{"compound": "Ta4NbMo5", "space_group": "P4/mmm", "method": "DFT (r2SCAN)", "hyperbolic spectral bandwidth Δ(ħω) [eV]": 0.00, "avg. Im ε_inter for λ from 800 to 2500 nm": 30}
{"compound": "TaNi12Ge3", "space_group": "P4/mmm", "method": "DFT (r2SCAN)", "hyperbolic spectral bandwidth Δ(ħω) [eV]": 0.00, "avg. Im ε_inter for λ from 800 to 2500 nm": 52}
{"compound": "CaIrZnGa", "space_group": "Amm2", "method": "DFT (r2SCAN)", "hyperbolic spectral bandwidth Δ(ħω) [eV]": 0.00, "avg. Im ε_inter for λ from 800 to 2500 nm": 40}
{"compound": "orthorhombic TlAuBr3", "space_group": "Cmc21", "method": "r2SCAN+rVV10", "hyperbolic spectral bandwidth Δ(ħω) [eV]": 1.47, "avg. Im ε_inter for λ from 800 to 2500 nm": 0.12}